Formula, Space group, System, Functional, Sommerfeld constant [mJ/(mol K²)]
PdAgO₂, Pmmm, +2% biaxial strain parallel to (001), PBEsol+DMFT, 3.520